DFT results

Compound & Space group & Case & Method & Calculated band gap E$_g$ [eV] \\
\hline
ZnAlSbTe & No. 160 & - & DD-RSH-CAM with spin-orbit coupling & 2.05 \\
Cs$_2$La$_2$ZnCdTe$_6$ & No. 38 & - & HSE06 & 2.41 \\
NaCaNpBr6 & P-31c & - & r2SCAN+rVV10 & 1.96 \\
Ca$_2$Mg$_3$Zn & No. 166 & - & OFR2 & 0.00 \\
MnSeS & No. 156 & (1+1) SL & HSEsol & 0.00 \\
CdPdRh$_2$O$_6$ & No. 65 & - & HSE06 & 0.00 \\
CsRb$_2$KAu$_4$ & No. 166 & - & r²SCAN & 0.60 \\
CsTaI$_6$ & No. 12 & - & DD-RSH-CAM & 2.54 \\